* titanium niobium antimonide (TiNbSb) in I4/mmm: r²SCAN shear elastic modulus 39.5 GPa, E 106 GPa, lateral contraction ratio ν 0.34, mass density 7.40 g cm⁻³, bulk modulus under hydrostatic loading 107 GPa, universal anisotropy index A^U 4.9
* CuGaGeTe4 in I-4: r2SCAN+rVV10 shear elastic modulus 24 GPa, E 60 GPa
* barium magnesium copper germanide (BaMgCuGe2) in I-4m2: r²SCAN shear elastic modulus 40.8 GPa, E 99.4 GPa, lateral contraction ratio ν 0.22, mass density 5.55 g cm⁻³, bulk modulus under hydrostatic loading 58.5 GPa, universal anisotropy index A^U 0.22
* hafnium niobium iron silicide (HfNbFeSi2) in C2/m: r²SCAN shear elastic modulus 107 GPa, E 266 GPa, lateral contraction ratio ν 0.24, mass density 8.52 g cm⁻³, bulk modulus under hydrostatic loading 172 GPa, universal anisotropy index A^U 0.36
* NiPdSi2 in Pmc21: r²SCAN shear elastic modulus 77 GPa, E 201 GPa
* zinc nickel hafnium oxide (ZnNiHfO4) in Imma: r2SCAN+U shear elastic modulus 66.6 GPa, E 177 GPa, lateral contraction ratio ν 0.33, mass density 7.56 g cm⁻³, bulk modulus under hydrostatic loading 166 GPa, universal anisotropy index A^U 0.56
* cadmium indium zirconium sulfide (CdIn2ZrS6) in I41/amd: r2SCAN+rVV10 shear elastic modulus 21 GPa, E 56 GPa
* BaPb(BO3)2 in R-3: r2SCAN+rVV10 shear elastic modulus 35 GPa, E 93 GPa
* TbCu(SO4)(OH)3 in Pnma: r2SCAN+U shear elastic modulus 39 GPa, E 101 GPa
* platinum gallium oxide (PtGaO4) in I41md: r²SCAN shear elastic modulus 92 GPa, E 243 GPa
* PdCrGeO6 in P42nm: r²SCAN shear elastic modulus 108 GPa, E 283 GPa, lateral contraction ratio ν 0.31, mass density 6.18 g cm⁻³, bulk modulus under hydrostatic loading 247 GPa, universal anisotropy index A^U 2.1
* calcium scandium indium sulfide (Ca3Sc8In3S16) in P63/mmc: r2SCAN+rVV10 shear elastic modulus 32 GPa, E 80 GPa
* La-Rh-Pd-Sn compound LaRhPdSn2 in P4/nmm: r²SCAN shear elastic modulus 37.2 GPa, E 100 GPa, lateral contraction ratio ν 0.35, mass density 8.75 g cm⁻³, bulk modulus under hydrostatic loading 109 GPa, universal anisotropy index A^U 0.31
* ZnSnO3 in Pnma: r²SCAN shear elastic modulus 89.2 GPa, E 232 GPa, lateral contraction ratio ν 0.30, mass density 7.01 g cm⁻³, bulk modulus under hydrostatic loading 193 GPa, universal anisotropy index A^U 0.08
* Ge4Te3Se in R3m: r2SCAN+rVV10 shear elastic modulus 20 GPa, E 48 GPa
* Dy-Ni-Ga compound Dy3Ni2Ga3 in Cmcm: r²SCAN shear elastic modulus 32.4 GPa, E 87 GPa
* lanthanum bismuth oxide (La9Bi5O5) in P4/n: r2SCAN+rVV10 shear elastic modulus 32.9 GPa, E 85.1 GPa, lateral contraction ratio ν 0.30, mass density 7.56 g cm⁻³, bulk modulus under hydrostatic loading 69.3 GPa, universal anisotropy index A^U 1.3
* lithium hexachloroiridate(IV) in R-3: r2SCAN+rVV10 shear elastic modulus 11.6 GPa, E 29.1 GPa, lateral contraction ratio ν 0.26, mass density 3.77 g cm⁻³, bulk modulus under hydrostatic loading 18.8 GPa, universal anisotropy index A^U 1.3
* scandium zinc antimonide (Sc6ZnSb2) in P-62m: r²SCAN shear elastic modulus 42.2 GPa, E 106 GPa, lateral contraction ratio ν 0.26, mass density 4.67 g cm⁻³, bulk modulus under hydrostatic loading 71.7 GPa, universal anisotropy index A^U 0.22
* Y8GaP3Te4 in R-3m: r2SCAN+rVV10 shear elastic modulus 47.6 GPa, E 117 GPa, lateral contraction ratio ν 0.23, mass density 5.49 g cm⁻³, bulk modulus under hydrostatic loading 73.4 GPa, universal anisotropy index A^U 0.78
* Ba8MgIn2 in C2/m: r²SCAN shear elastic modulus 7.9 GPa, E 19.5 GPa, lateral contraction ratio ν 0.24, mass density 4.20 g cm⁻³, bulk modulus under hydrostatic loading 12.1 GPa, universal anisotropy index A^U 0.63
* ordered Ba1.5Sr1.5Au2 in Amm2: r²SCAN shear elastic modulus 11.6 GPa, E 30.7 GPa, lateral contraction ratio ν 0.32, mass density 6.94 g cm⁻³, bulk modulus under hydrostatic loading 28.7 GPa, universal anisotropy index A^U 0.33
* NH4Sn(SO4)F in P21/c: r2SCAN+rVV10 shear elastic modulus 12.2 GPa, E 31.6 GPa, lateral contraction ratio ν 0.30, mass density 3.09 g cm⁻³, bulk modulus under hydrostatic loading 24.0 GPa, universal anisotropy index A^U 0.96
* ZnIn2Te2Se2 in P1: r2SCAN+rVV10 shear elastic modulus 18.3 GPa, E 46.7 GPa, lateral contraction ratio ν 0.27, mass density 5.58 g cm⁻³, bulk modulus under hydrostatic loading 34.2 GPa, universal anisotropy index A^U 1.3